First-principles data

Within r²SCAN, IrS2 [Pnma, No. 62] (at 300 K) is found to have a third- to second-order force ratio F_3/F_2 in percent at classical thermal displacements of 11, a 4ph percentage of the scattering rate of heat-carrying modes of 2 and a wave-like tunneling share of κ_L in percent of 1.

YCu2O4 [C2/c, No. 15] (at 600 K) was studied in r²SCAN, where its third- to second-order force ratio F_3/F_2 in percent at classical thermal displacements equals 23, its 4ph percentage of the scattering rate of heat-carrying modes equals 6 and its wave-like tunneling share of κ_L in percent equals 7.

Within r²SCAN, Hf5Si3 [P63/mcm, No. 193] (at 300 K) is found to have a third- to second-order force ratio F_3/F_2 in percent at classical thermal displacements of 12, a 4ph percentage of the scattering rate of heat-carrying modes of 8 and a wave-like tunneling share of κ_L in percent of 1.

Within r²SCAN, Li4Ca(BO3)2 [Pnnm, No. 58] (at 300 K) is found to have a third- to second-order force ratio F_3/F_2 in percent at classical thermal displacements of 15, a 4ph percentage of the scattering rate of heat-carrying modes of 15 and a wave-like tunneling share of κ_L in percent of 13.

Within r²SCAN+rVV10, BaY2S4 [Pnma, No. 62] (at 600 K) is found to have a third- to second-order force ratio F_3/F_2 in percent at classical thermal displacements of 25, a 4ph percentage of the scattering rate of heat-carrying modes of 8 and a wave-like tunneling share of κ_L in percent of 14.

Nd3TaO7 [C2221, No. 20] (at 300 K) was studied in r²SCAN, where its third- to second-order force ratio F_3/F_2 in percent at classical thermal displacements equals 15, its 4ph percentage of the scattering rate of heat-carrying modes equals 16 and its wave-like tunneling share of κ_L in percent equals 18.

SrMgB2O5 [P21/c, No. 14] (at 300 K) was studied in r²SCAN, where its third- to second-order force ratio F_3/F_2 in percent at classical thermal displacements equals 13, its 4ph percentage of the scattering rate of heat-carrying modes equals 16 and its wave-like tunneling share of κ_L in percent equals 21.

Within r²SCAN+U, MnSn(BO3)2 [R-3] (at 600 K) is found to have a third- to second-order force ratio F_3/F_2 in percent at classical thermal displacements of 19, a 4ph percentage of the scattering rate of heat-carrying modes of 9 and a wave-like tunneling share of κ_L in percent of 7.

Within r²SCAN, Tb3Si2S8I [C2/c, No. 15] (at 600 K) is found to have a third- to second-order force ratio F_3/F_2 in percent at classical thermal displacements of 22, a 4ph percentage of the scattering rate of heat-carrying modes of 22 and a wave-like tunneling share of κ_L in percent of 54.

Sr2ScGaO5 [Ima2, No. 46] (at 300 K) was studied in r²SCAN, where its third- to second-order force ratio F_3/F_2 in percent at classical thermal displacements equals 17, its 4ph percentage of the scattering rate of heat-carrying modes equals 11 and its wave-like tunneling share of κ_L in percent equals 19.

Within r²SCAN, Cu2O3 [Fdd2, No. 43] (at 300 K) is found to have a third- to second-order force ratio F_3/F_2 in percent at classical thermal displacements of 15, a 4ph percentage of the scattering rate of heat-carrying modes of 4 and a wave-like tunneling share of κ_L in percent of 2.

ZnNiFe4O8 [R3m, No. 160] (at 300 K) was studied in r²SCAN+U, where its third- to second-order force ratio F_3/F_2 in percent at classical thermal displacements equals 17, its 4ph percentage of the scattering rate of heat-carrying modes equals 4 and its wave-like tunneling share of κ_L in percent equals 2.

YO2 [P-1] (at 300 K) was studied in r²SCAN, where its third- to second-order force ratio F_3/F_2 in percent at classical thermal displacements equals 16, its 4ph percentage of the scattering rate of heat-carrying modes equals 14 and its wave-like tunneling share of κ_L in percent equals 6.

Within r²SCAN+U, FeIn2O4 [I41/amd, No. 141] (at 600 K) is found to have a third- to second-order force ratio F_3/F_2 in percent at classical thermal displacements of 25, a 4ph percentage of the scattering rate of heat-carrying modes of 17 and a wave-like tunneling share of κ_L in percent of 12.

pyrochlore Dy2Ru2O7 (at 300 K) was studied in r²SCAN, where its third- to second-order force ratio F_3/F_2 in percent at classical thermal displacements equals 14, its 4ph percentage of the scattering rate of heat-carrying modes equals 10 and its wave-like tunneling share of κ_L in percent equals 9.

Within r²SCAN, WC-type NbN (at 300 K) is found to have a third- to second-order force ratio F_3/F_2 in percent at classical thermal displacements of 9, a 4ph percentage of the scattering rate of heat-carrying modes of 2 and a wave-like tunneling share of κ_L in percent of 0.00.